W2InN5 [Cccm, no. 66]
functional: DFT-r2SCAN
cell volume V: 664.3 Å³
number of formula units Z: 4

Co6PtPd [P4/mmm]
functional: EAM (force field)
unit-cell volume (8 atoms): 96.52 Å³

CdCuCsS2 [Cmme, no. 67]
functional: DFT-HSE06
conventional cell volume (20 atoms): 561.8 Å³

Eu2CuS2O14Te2 [P-1, no. 2]
functional: r²SCAN+U
unit cell volume: 289.8 Å³
number of formula units Z: 1

Ti3Hf3C4 [P3m1, no. 156]
functional: DFT-PBEsol
unit cell volume: 135.4 Å³
number of formula units Z: 1

In3BiTe6 [P21/m, no. 11]
functional: r²SCAN+rVV10
cell volume V (Z = 2): 732.2 Å³

IrLi [P-6m2, no. 187]
functional: r²SCAN+rVV10
cell volume V (Z = 1): 26.26 Å³

PdMnCo2 [P4/nmm, no. 129]
functional: DFT-r2SCAN
remark: doubtful
unit cell volume: 101.2 Å³
number of atoms in the cell: 8